Simulation summary

Q: What does r²SCAN+rVV10 give for Na₂PuCl₅ in Cmcm, orthorhombic?
A: The E_above_hull is 84 meV/atom, the cohesive energy E_c is 3.81 eV atom⁻¹, the density is 3.20 g/cc and the SOC-corrected formation energy is -2.230 eV atom⁻¹.

Q: What does r²SCAN+rVV10 give for a film of trigonal Mg(OH)₂ (0001) on hexagonal Co (0001) (remark: this method missed its lab check)?
A: The bulk static ε_r of the film material along the surface normal is 4.10 and the optical dielectric constant of the film's bulk crystal along the film normal is 2.56.

Task: estimate the LDA result for MgTaPt₆ in Cmmm, orthorhombic.
Answer: V/N 15 Å³/atom

Q: What does r²SCAN+rVV10 give for C22H26O4 in P-1?
A: The conduction-band density-of-states effective mass is 4.7 mₑ, the effective density of states in the conduction band at 300 K is 2.6e+20 per cm³, the energy offset of the second conduction band from the first is 0.02 eV, the effective mass of holes is 8.8 mₑ, the hole DOS effective mass is 7.0 mₑ and the effective density of states in the valence band at 300 K is 4.7e+20 per cm³.

Q: What does r2SCAN give for Tb₂BiO₂ in I4/mmm, tetragonal?
A: The L* is 68, the a* is 28, the CIELAB b* is 38 and the chroma C* is 47.

Q: What does r²SCAN+U give for Mg₂MnSbO₆ in P2₁/m, monoclinic?
A: The E_above_hull is 84 meV/atom, the density is 5.13 g/cc and the SOC-corrected formation energy is -2.268 eV atom⁻¹.

Task: estimate the r2SCAN result for SrCaPdAu in Amm2.
Answer: elastic shear modulus 21.7 GPa, Young's modulus E 56.6 GPa, transverse contraction ratio 0.30, density 6.80 g/cc, bulk modulus under hydrostatic loading 47.5 GPa and elastic anisotropy index Aᵁ 0.41

Q: What does r²SCAN with HSE06 band edges give for a Si vacancy in Ag₂CdSiSe₂S₂ in C2, monoclinic (growth conditions giving the lowest defect formation energy)?
A: The ΔE_f(q = +2) with the Fermi energy at the VBM is 1.19 eV, the ΔE_f(q = +1) with the Fermi energy at the VBM is 1.74 eV, the ΔE_f(q = -1) with the Fermi energy at the VBM is 3.15 eV, the ΔE_f(q = -2) with the Fermi energy at the VBM is 4.36 eV, the ΔE_f(q = -3) with the Fermi energy at the VBM is 6.59 eV and the ΔE_f(q = -4) with the Fermi energy at the VBM is 8.62 eV.

Task: estimate the r²SCAN+rVV10 result for HgI2 on PtSTe.
Answer: binding energy per unit area 10.5 meV/Å^2, interface spacing 3.77 Å and interface dipole 0.106 eV

Q: What does r²SCAN with HSE06 band edges give for a Sb antisite on the Zn site in schafarzikite-type zinc antimonite?
A: The (+3/+1) defect level above the top of the valence band is 1.96 eV, the (+3/+1) defect level below the bottom of the conduction band is 1.67 eV, the (+1/-1) defect level above the top of the valence band is 3.18 eV and the (+1/-1) defect level below the bottom of the conduction band is 0.45 eV.

Q: What does r²SCAN+U give for AuHfTiO₅ in P2₁/c, monoclinic?
A: The density is 8.40 g/cc and the ΔE vs. competing phases is 57 meV/atom.

Task: estimate the PBEsol result for CuAu-I ordered InGaAs₂ in P4̄m2, tetragonal (uniaxial strain ε = +1% along [001]).
Answer: strain energy 0.451 meV/atom and uniaxial normal stress (compression negative) 0.622 GPa

Task: estimate the r2SCAN result for La₂Au₃Si₃ in Pmmn, orthorhombic.
Answer: plasma frequency 3.17 eV, rms band velocity at the Fermi level 4.55 ×10⁵ m/s, product of electrical resistivity ρ and carrier mean free path λ 25.0 ×10⁻¹⁶ Ω m², smallest principal plasma frequency 2.48 eV, plasma frequency along the direction where it is highest 3.50 eV and resistivity scaling figure of merit ρλ for the best axis 19.6 ×10⁻¹⁶ Ω m²

Q: What does HSE06 give for a Hf substitutional on Al in wurtzite aluminum nitride?
A: The μ_spin(q = +1) is 0 μB and the μ_spin(q = 0) is 1 μB.

Task: estimate the r2SCAN result for BaPb3S4 in P4/mmm.
Answer: m_h* (harmonic average over directions) 0.187 mₑ

Q: What does r2SCAN give for Sr₃V₂O₃S₄ in P6₃, hexagonal?
A: The stiffness coefficient c11 is 76.4 GPa, the stiffness coefficient c12 is 46.5 GPa, the stiffness coefficient c13 is 35.4 GPa, the stiffness coefficient c33 is 99.5 GPa and the stiffness coefficient c44 is 21.8 GPa.